[r²SCAN+rVV10] Na3InSb2 [P2_1/c]: nearest-neighbour In–Sb distance = 2.86 Å, nearest-neighbour Na–Sb distance = 3.04 Å
[DFT (r2SCAN)] Cu3PSSe3 [Cm]: bulk elastic modulus = 75 GPa
[DFT-PBEsol] KTlO [C2/m], -1.2% uniaxial deformation along [010]: minimum optical phonon frequency ω_min at the Γ point (imaginary modes negative) = 51.03 cm-1, orientationally averaged electronic relative permittivity εr,∞ = 5.203, polarization-averaged long-wavelength refractive index = 2.281
[hybrid DFT (HSE06)] LiAgPb2Te2F2 [P-4m2]: calculated E_gap = 1.53 eV
[r²SCAN+rVV10] AuAlSe2 [P42/m], at 300 K: median vg of heat-carrying phonons along the direction of lowest κ = 0.79 km s⁻¹, median lifetime of phonons carrying heat along the worst-conducting direction = 16 ps
[r²SCAN+U] Cr3(PO4)2 [P21/c]: average partial charge on chromium by Bader partitioning = 1.54 e, average partial charge on phosphorus by Bader partitioning = 3.87 e, average partial charge on oxygen by Bader partitioning = -1.54 e
[r²SCAN and r²SCAN+rVV10] Sb4Se3S3 [Pmc2_1]: n (E ∥ a) = 4.070, refractive index for light polarized along the b axis = 3.865, index of refraction for c-polarized light = 3.007
[DFT (r2SCAN)] La2GeWO8 [I-4]: Ge 4p orbital occupancy per atom = 1.0, centroid of the occupied Ge 4p PDOS (E_VBM = 0) = -3.05 eV, W 5d orbital occupancy per atom = 3.1, centroid of the occupied W 5d PDOS (E_VBM = 0) = -4.77 eV, O 2p orbital occupancy per atom = 4.8, centroid of the occupied O 2p PDOS (E_VBM = 0) = -2.29 eV
[r²SCAN shifted to the HSE06 gap + SOC] TaHTe2 [R3m]: calculated absorption edge offset above Eg = 0.53 eV, photon energy at which the direct absorption coefficient reaches 10 μm⁻¹ = 2.35 eV, direct contribution to the absorption coefficient at 589 nm = 1.7 per μm, ideal PCE at 0.5 μm absorber thickness (direct transitions only) = 14.2 %
[DFT (r2SCAN)] TiPN3 [P-1]: elastic tensor component C44 = 139 GPa, elastic tensor component C55 = 130 GPa, elastic tensor component C66 = 125 GPa, elastic tensor component C14 = 16.8 GPa, elastic tensor component C15 = 0.6 GPa, elastic tensor component C16 = -1.3 GPa
[Stillinger-Weber (force field)] Zn4HgSeTe4 [I-4]: GH = 23.71 GPa, VRH Young's modulus = 63.05 GPa, c11 = 90.56 GPa, c12 = 46.72 GPa, c13 = 48.88 GPa, c33 = 85.17 GPa
[DFT (r2SCAN)] Zn2GeSiN4 [P2_1], at a temperature of 600 K: intragrain lattice thermal conductivity along a for a grain size of 100 nm = 7.2 W/(m K), lattice thermal conductivity along the b axis within a single 100 nm grain = 8.7 W/(m K), single-grain lattice thermal conductivity κl (c axis, 100 nm grain) = 7.4 W/(m K)
[r²SCAN+DMFT at 600 K] LaCu3Ni4O12 [Im-3]: magnetic-ion share of the DMFT DOS at the gap edge where that share is smaller (0 if gapless or if a wide band sets the gap) = 0.00 %
[DFT (r2SCAN)] Ca2TiPt4Si3 [P-4m2]: mean atomic volume = 17.7 Å3/atom
[r²SCAN+rVV10] HfTe3(001) on CdCl2(0001): shortest interatomic distance across the interface = 3.71 Å, interface dipole barrier = 0.0522 eV
[DFT (r2SCAN)] Sc6O2N [R-3]: number of electrons outside the atoms per formula unit = 0.19